1. Sr2NiIn2 in C2/m: DFT (r2SCAN) unscreened plasma energy of free electrons 3.19 eV, least unscreened plasma energy over polarisations 1.77 eV, lowest plasmon 10.54 eV, plasmonic quality −ε1/ε2 at 633 nm 0.49, sunlight absorbed by an opaque piece 40 %, daylight through a 10 nm film 37 %
2. Ir2InSi2 in I4/mmm: DFT (r2SCAN) mean interband ε2 from 800 to 2500 nm 31
3. La4NiGa in P2_1/m: DFT (r2SCAN) states at the Fermi level 0.73 per eV per atom
4. CaAl in I4/mmm: DFT (r2SCAN) volume 25.8 Å³ per atom